r2SCAN predicts that BaNb2O3(PO4)2 in No. 167 (temp. 300 K) has a frequency below which phonons contribute 50% of κ_L of 73 1/cm and a frequency below which phonons contribute 90% of κ_L of 398 1/cm.
PET-OMAD-S (machine-learned potential) predicts that Ga2InPAs2 in No. 156 ((0001) biaxial strain, ε = +3%) has a strain energy per atom of 17.11 meV per atom and a direction-averaged in-plane stress σ_ip (positive for tension) of 3.685 GPa.
HSE06 predicts that PtSbAs in No. 29 has a heat of formation of -0.61 eV atom⁻¹.
r2SCAN gives the O 1s XPS peak of monocalcium aluminate in No. 11 (reference: IrO2, in space group 136) a binding energy relative to the valence band maximum of 528.59 eV, a binding energy shift ΔE_B of -1.41 eV, a core-level shift in the initial-state approximation of -3.98 eV and a final-state contribution to the core-level shift of 2.57 eV.
HSE06 predicts that HfNb3In2 in No. 1 ((001) biaxial strain, ε = -3%) has a calculated energy gap of 0.00 eV.
r²SCAN+rVV10 gives CsBBr4 in No. 63 a m_h* (∥ a) of 4.1 m_e, an effective mass of holes in the b direction of 5.6 m_e and an effective mass of holes in the c direction of 26 m_e.
r2SCAN predicts that Mg3Ni2Ir3B in No. 189 has an interband ε_2 at 0.5 eV of 76, an interband ε_2 at 0.75 eV of 55, an interband ε_2 at 1 eV of 37, an interband ε_2 at 1.25 eV of 22, an interband ε_2 at 1.5 eV of 17 and an interband ε_2 at 2 eV of 20.
r2SCAN gives the (011) surface plane of HfZrAs2Te2 in No. 44 (Te termination above As and Hf and, on the other side, Te termination above As and Zr) an average surface energy of the two slab faces of 0.35 J/m2 and a mean tensile surface stress τ (in-plane average) of 1.2 N/m.
r2SCAN predicts that LaScAs2 in No. 166 has a heat of formation of -1.66 eV atom⁻¹.
HSE06 predicts that Au5In in P-6m2 has a mean atomic volume of 18.4 Å³ per atom.
r2SCAN gives RhF3 in R-3c a F_vib including zero-point energy at 50 K of 62 meV per atom, a F_vib including zero-point energy at 100 K of 61 meV per atom, a F_vib including zero-point energy at 200 K of 52 meV per atom, a F_vib including zero-point energy at 298 K of 35 meV per atom, a F_vib including zero-point energy at 600 K of -52 meV per atom and a F_vib including zero-point energy at 1000 K of -225 meV per atom.
PET-OMat-S (machine-learned potential) predicts that NiRu in No. 221 (same cell size and shape as NiMn) (remark: without LO-TO splitting) has a maximum zone-center phonon frequency (no LO-TO splitting) of 219 1/cm.
r²SCAN+rVV10 with HSE06 band edges predicts that an I self-interstitial in thulium oxyiodide in No. 129 (remark: further charges may be stable) has a ZPL for capture of a valence-band hole (initial charge state -1) of 2.69 eV, a Franck–Condon shift for hole capture at charge -1 of 1.59 eV, a peak emission energy E_em for hole capture at charge -1 (if radiative) of 1.10 eV and a PL FWHM (300 K, hole capture, initial charge -1) of 0.68 eV.
r²SCAN+rVV10 with HSE06 band edges gives a Sn-for-Bi substitution in BiInSe3 in No. 160 an unpaired electron count at charge 0 of 1 and an unpaired electron count at charge -1 of 0.00.
HSE06 gives RaLu2F8 in No. 12 a calculated energy gap of 9.20 eV.
PBEsol+DMFT gives VCo2B4 in No. 71 a highest long-lived on-site d-electron moment in the paramagnetic (PM) phase of 0.080 μB, a max. d-shell μ_inst of 1.748 μB and a quasiparticle mass enhancement factor m*/m_b of 1.243.